Calculated properties

- Na8SSb2 (C2/m): r²SCAN+rVV10 field gradient Vzz (Sb) -6.35 ×10²¹ V/m², field gradient's asymmetry (Sb) 0.31, quadrupole coupling size (Sb) 83.4 MHz, highest NQR line (Sb) 24.5 MHz, field gradient Vzz (S) 2.20 ×10²¹ V/m², field gradient's asymmetry (S) 0.38
- Ra(OH)At·4H2O (P-1): r²SCAN+rVV10 field gradient Vzz (Ra) 20.5 ×10²¹ V/m², field gradient's asymmetry (Ra) 0.20, field gradient Vzz (At) 10.1 ×10²¹ V/m², field gradient's asymmetry (At) 0.66
- AlMg2 (C2/m): DFT (r2SCAN) field gradient Vzz (Al) -0.75 ×10²¹ V/m², field gradient's asymmetry (Al) 0.02, quadrupole coupling size (Al) 2.66 MHz, highest NQR line (Al) 0.796 MHz
- CMnN2 (R-3m): DFT (r2SCAN) field gradient Vzz (Mn) 1.85 ×10²¹ V/m², field gradient's asymmetry (Mn) 0.00, quadrupole coupling size (Mn) 14.8 MHz, highest NQR line (Mn) 4.43 MHz, field gradient Vzz (C) -3.91 ×10²¹ V/m², field gradient's asymmetry (C) 0.00
- Cl6K3NaV (R-3c): r²SCAN+U+rVV10 field gradient Vzz (K) -0.87 ×10²¹ V/m², field gradient's asymmetry (K) 0.70, quadrupole coupling size (K) 1.27 MHz, highest NQR line (K) 0.684 MHz, field gradient Vzz (Na) -0.59 ×10²¹ V/m², field gradient's asymmetry (Na) 0.00
- GeNi2Sc (P63/mmc): DFT (r2SCAN) field gradient Vzz (Sc) -1.81 ×10²¹ V/m², field gradient's asymmetry (Sc) 0.00, quadrupole coupling size (Sc) 9.64 MHz, highest NQR line (Sc) 2.07 MHz, field gradient Vzz (Ni) -3.17 ×10²¹ V/m², field gradient's asymmetry (Ni) 0.00
- CdMg2O3 (P-3m1): DFT (r2SCAN) field gradient Vzz (Mg) 0.37 ×10²¹ V/m², field gradient's asymmetry (Mg) 0.00, quadrupole coupling size (Mg) 1.77 MHz, highest NQR line (Mg) 0.530 MHz, field gradient Vzz (Cd) -6.01 ×10²¹ V/m², field gradient's asymmetry (Cd) 0.00
- CmCu2P2 (P-3m1): DFT (r2SCAN) field gradient Vzz (Cu) 1.07 ×10²¹ V/m², field gradient's asymmetry (Cu) 0.00, quadrupole coupling size (Cu) 5.72 MHz, highest NQR line (Cu) 2.86 MHz, field gradient Vzz (P) -0.43 ×10²¹ V/m², field gradient's asymmetry (P) 0.00
- Hf6N8Sc (Fm-3m): DFT (r2SCAN) field gradient Vzz (Sc) 0.00 ×10²¹ V/m², field gradient Vzz (Hf) 6.19 ×10²¹ V/m², field gradient's asymmetry (Hf) 0.95, quadrupole coupling size (Hf) 504 MHz, highest NQR line (Hf) 97.5 MHz
- Ni5Pt2Cu2 (C2/m): DFT (r2SCAN) field gradient Vzz (Cu) -0.94 ×10²¹ V/m², field gradient's asymmetry (Cu) 0.67, quadrupole coupling size (Cu) 4.99 MHz, highest NQR line (Cu) 2.67 MHz
- Ni3Sc2Zn (P63/mmc): DFT (r2SCAN) field gradient Vzz (Sc) -0.01 ×10²¹ V/m², field gradient Vzz (Ni) -3.34 ×10²¹ V/m², field gradient's asymmetry (Ni) 0.01, quadrupole coupling size (Ni) 13.1 MHz, highest NQR line (Ni) 6.54 MHz, field gradient Vzz (Zn) -4.46 ×10²¹ V/m²
- GeNi5Pt6 (Immm): DFT (r2SCAN) field gradient Vzz (Ge) -2.52 ×10²¹ V/m², field gradient's asymmetry (Ge) 0.39, quadrupole coupling size (Ge) 11.9 MHz, highest NQR line (Ge) 1.96 MHz